Q: What does r2SCAN meta-GGA give for InGaAl5N7 in R3m, #160?
A: The c13 is 85.32 GPa, the c33 is 436.4 GPa, the c44 is 89.30 GPa, the Poisson's ratio (Voigt–Reuss–Hill average) is 0.263, the empirical-model Hv is 16.51 GPa and the longitudinal wave velocity of the polycrystalline aggregate is 8.793 km/s.

Task: estimate the GGA-PBEsol result for Sr3SSe2 in P-3m1, #164.
Answer: c13 32.53 GPa, c33 78.16 GPa, c44 39.53 GPa, Poisson's ratio (Voigt–Reuss–Hill average) 0.234, longitudinal wave velocity of the polycrystalline aggregate 4.517 km/s and S-wave velocity of the polycrystalline material 2.660 km/s

Q: What does GGA-PBEsol give for RbNaCdSe2 in I-4m2?
A: The c13 is 10.68 GPa, the c33 is 32.33 GPa, the c44 is 4.57 GPa, the Poisson's ratio (Voigt–Reuss–Hill average) is 0.304, the longitudinal wave velocity of the polycrystalline aggregate is 2.772 km/s and the S-wave velocity of the polycrystalline material is 1.470 km/s.

Q: What does GGA-PBEsol give for ScZrN2 in R-3m?
A: The c13 is 133.1 GPa, the c33 is 446.8 GPa, the c44 is 182.9 GPa, the orientationally averaged unscreened plasma frequency is 6.560 eV, the ab-plane unscreened plasma frequency is 6.628 eV and the c-axis Drude plasma frequency is 6.424 eV.

Q: What does GGA-PBEsol give for CaMg2PAs in P3m1?
A: The c13 is 28.84 GPa, the c33 is 93.11 GPa, the c44 is 45.32 GPa, the Poisson's ratio (Voigt–Reuss–Hill average) is 0.211, the longitudinal wave velocity of the polycrystalline aggregate is 6.131 km/s and the S-wave velocity of the polycrystalline material is 3.711 km/s.

Q: What does GGA-PBEsol give for BaScSe2F in P4/mmm, #123?
A: The c13 is 28.36 GPa, the c33 is 154.2 GPa, the c44 is 34.70 GPa, the Poisson's ratio (Voigt–Reuss–Hill average) is 0.245, the longitudinal wave velocity of the polycrystalline aggregate is 4.869 km/s and the S-wave velocity of the polycrystalline material is 2.831 km/s.

Q: What does GGA-PBEsol give for HfTa2Fe3 in P4/mmm (on the lattice of NbTa2Fe3)?
A: The c13 is 176.0 GPa, the c33 is 353.9 GPa, the c44 is 74.05 GPa, the highest spin magnetic moment among all atomic sites is 0.944 Bohr magnetons, the Poisson's ratio (Voigt–Reuss–Hill average) is 0.350 and the longitudinal wave velocity of the polycrystalline aggregate is 4.946 km/s.

Q: What does HSE06 hybrid DFT give for PbCdSnSe3 in P3m1, #156?
A: The c13 is 41.69 GPa, the c33 is 79.76 GPa, the c44 is 21.43 GPa, the Poisson's ratio (Voigt–Reuss–Hill average) is 0.336, the longitudinal wave velocity of the polycrystalline aggregate is 3.441 km/s and the S-wave velocity of the polycrystalline material is 1.710 km/s.